Crystal & Symmetry & Theory & Hull distance [meV/atom] & E_coh [eV per atom] & Electronic density of states at the Fermi level N(EF) [per eV per atom] & Sommerfeld constant without mass enhancement [mJ/(mol K²)] & Mass density [g/cm3] \\
\hline
Sc8GeSe4S3 & R-3m & DFT (r2SCAN) & 26 & 5.29 & 0.45 & 17.1 & 4.50 \\